Computed values

At the PET-MAD-S 1.6+D3(BJ) (machine-learned potential) level, monoclinic InGaCl6 [C2, monoclinic] shows an atomic volume of 24.6 Å3/atom.

At the r2SCAN level, monoclinic SrSc2Si3O10 [P21/m, monoclinic] shows a ΔHf of -3.39 eV atom⁻¹.